r2SCAN run on wurtzite SiGe (P63mc) finished: cell volume = 85.76 Å³, number of formula units Z = 2
PBEsol run on cubic In12Sn5Te12 (No. 217) finished: cell volume (Z = 2) = 2064 Å³